DFT results

| crystal | symmetry | theory | result |
|---|---|---|---|
| BaAs3 | P21/c, no. 14 | HSE06 | calculated lowest direct band-gap energy E_dir 1.847 eV |
| Ta2NaKO6 | Amm2, no. 38 | WC | calculated lowest direct band-gap energy E_dir 2.331 eV |
| thortveitite-type Sc2Ge2O7 | - | HSE06 | calculated lowest direct band-gap energy E_dir 6.412 eV; median optical transition energy 11.17 eV |
| AlGa2TlAs4 | I-42m, no. 121 | r2SCAN | calculated lowest direct band-gap energy E_dir 0.606 eV |